Simulation summary

HNa2O5PZn [P2_1/c] was studied in r²SCAN, where its bulk modulus K equals 56 GPa.
Within r²SCAN, hexagonal molybdenum phosphide (ε_biax = +1% in the (0001) plane) is found to have a basal-plane ρe-ph at room temperature of 13.12 μΩ-cm, a phonon-limited electrical resistivity ρc at room temperature of 9.604 μΩ-cm, a λ of 0.281 and an electronic mean free path at room temperature of 10.10 nm.
The (11-20) surface of Mn2Co4Si [R-3m] was studied in r²SCAN, where its specific surface energy equals 1.90 J/m2.
C-type RhP3O9 [Cc] was studied in r²SCAN, where its E_above_hull equals 8 meV/atom, its cohesive energy per atom equals 5.17 eV per atom and its density equals 3.64 g/cm3.
Hf2O2Sb [I4/mmm] was studied in the bands' velocities (r²SCAN, with PBEsol's spin-orbit correction), where its unscreened free-carrier plasma energy (r2SCAN meta-GGA, any SOC correction included) equals 3.17 eV.
Within GFN1-xTB (tight binding), AlGa2P3 [I-4m2] (ε_biax = +0.75% in the (001) plane) is found to have a V/N of 22.3 Å³ per atom.
Within r²SCAN+rVV10, FrHgPo [Immm] is found to have a mean net atomic charge of Fr from Bader analysis of 0.75 e, a mean net atomic charge of Hg from Bader analysis of -0.10 e and a mean net atomic charge of Po from Bader analysis of -0.65 e.
A Ca_Y center in yttrium carbodiimide (Y2(CN2)3) [C2/m] was studied in r²SCAN with HSE06 band edges (remark: further charges may be stable), where its luminescence band width at room temperature for capture of an electron by the defect with charge 0 equals 0.48 eV.